Computed values

Calculations on manganese diselenide (space group #194) with BEEF-vdW (remark: not the ground state) yield a net moment of 3.00 μB per formula unit.

With r2SCAN+rVV10, we obtain for Na2MgSn (space group #194) a net moment of 0.00 μB per formula unit.

Calculations on Pd5In4 (space group #83) with r²SCAN yield a net moment of 0.00 μB per formula unit.

With revTPSS, we obtain for V5Ge3 (space group #140) a net moment of 0.00 μB per formula unit.

With r²SCAN, we obtain for Eu2Zn7Al (space group #115) (remark: another spin order may be lower) a net moment of 13.99 μB per formula unit.

With r²SCAN, we obtain for Zr2Nb12N (space group P4mm) a net moment of 0.00 μB per formula unit.

Calculations on Rh4Pt2P (space group P4/mmm) with r²SCAN yield a net moment of 0.00 μB per formula unit.

With r²SCAN, we obtain for BeCN2 (space group #7) a net moment of 0.00 μB per formula unit.

With PBEsol, we obtain for Fe4Pt2Au3 (space group Imm2) (remark: another spin order may be lower) a net moment of 11.94 μB per formula unit.

Calculations on RuIn2Sn2 (space group #12) with r2SCAN+rVV10 yield a net moment of 0.00 μB per formula unit.

Calculations on Sr4CdTl3 (space group I4/mmm) with PBEsol yield a net moment of 0.00 μB per formula unit.

Calculations on double perovskite Cs2AgInF6 (space group #225) with HSEsol yield a net moment of 0.00 μB per formula unit.